Task: estimate the r2SCAN+rVV10 result for Th8Tc3Te4S [R-3m].
Answer: distance to the convex hull 17 meV atom⁻¹, cohesive energy Ec 6.19 eV/atom, total density of states (TDOS) at EF 0.64 per eV per atom, band-structure Sommerfeld coefficient γ_band 24.2 mJ/(mol K²), calculated density 9.64 g/cm3 and ΔHf (incl. SOC) -0.939 eV/atom

Q: What does r2SCAN meta-GGA give for HfNbN₂ [#57]?
A: The distance to the convex hull is 57 meV atom⁻¹, the cohesive energy Ec is 7.16 eV/atom, the total density of states (TDOS) at EF is 0.29 per eV per atom, the band-structure Sommerfeld coefficient γ_band is 2.68 mJ/(mol K²), the calculated density is 11.17 g/cm3 and the ΔHf (incl. SOC) is -1.569 eV/atom.

Q: What does r2SCAN meta-GGA give for Y₆GeSe₅ [#12]?
A: The distance to the convex hull is 0.0 meV atom⁻¹, the cohesive energy Ec is 5.37 eV/atom, the total density of states (TDOS) at EF is 0.40 per eV per atom, the band-structure Sommerfeld coefficient γ_band is 11.2 mJ/(mol K²) and the calculated density is 5.70 g/cm3.

Q: What does r2SCAN meta-GGA give for Mn₂FeCo [#216]?
A: The distance to the convex hull is 207 meV atom⁻¹, the cohesive energy Ec is 3.93 eV/atom, the total density of states (TDOS) at EF is 0.87 per eV per atom, the band-structure Sommerfeld coefficient γ_band is 8.16 mJ/(mol K²) and the calculated density is 7.39 g/cm3.

Task: estimate the r2SCAN meta-GGA result for Sc₅Ir₄Al [#123].
Answer: distance to the convex hull 37 meV atom⁻¹, cohesive energy Ec 6.22 eV/atom, total density of states (TDOS) at EF 0.33 per eV per atom, band-structure Sommerfeld coefficient γ_band 7.7 mJ/(mol K²), calculated density 9.93 g/cm3 and ΔHf (incl. SOC) -0.981 eV/atom

Q: What does r2SCAN+rVV10 give for Th5Bi3 [P63/mcm]?
A: The distance to the convex hull is 78 meV atom⁻¹, the cohesive energy Ec is 5.45 eV/atom, the total density of states (TDOS) at EF is 1.20 per eV per atom, the band-structure Sommerfeld coefficient γ_band is 22.64 mJ/(mol K²), the calculated density is 11.68 g/cm3 and the ΔHf (incl. SOC) is -0.512 eV/atom.

Task: estimate the r2SCAN meta-GGA result for La₄RuIn₁₂ [#229].
Answer: distance to the convex hull 0.0 meV atom⁻¹, cohesive energy Ec 3.56 eV/atom, total density of states (TDOS) at EF 0.60 per eV per atom, band-structure Sommerfeld coefficient γ_band 24.1 mJ/(mol K²) and calculated density 7.69 g/cm3

Task: estimate the r2SCAN meta-GGA result for Ca7Tl2PbN2 [Cmmm].
Answer: distance to the convex hull 0.0 meV atom⁻¹, cohesive energy Ec 3.44 eV/atom, total density of states (TDOS) at EF 0.39 per eV per atom, band-structure Sommerfeld coefficient γ_band 11.2 mJ/(mol K²), calculated density 5.23 g/cm3 and ΔHf (incl. SOC) -0.868 eV/atom